Calculated properties

crystal  symmetry  functional  result
PdNiTi$_2$La  I4mm  DFT-r2SCAN  unit cell volume (Z = 2) 194.8 Å³; volume per atom 19.48 Å³
Ga3AsSb2  Cmc21  DFT-PBEsol  unit cell volume 634.8 Å³; number of atoms in the cell 24
AlBaGe  P-6m2  DFT-PBE  cell volume V 86.03 Å³; number of atoms in the cell 3
HfSiC$_2$  P3m1  PET-MAD-S 1.6 (machine-learned potential)  volume of the unit cell 104.8 Å³; number of formula units Z 2; volume per atom 13.10 Å³